crystal, symmetry, functional, result
Zr4STe7, #156, r2SCAN+rVV10, unit cell volume 361.3 Å³; number of formula units Z 1; volume per atom 30.11 Å³
Fe6Co5Pd, Pmmm, SevenNet-l3i5 (machine-learned potential), unit cell volume (12 atoms) 141.4 Å³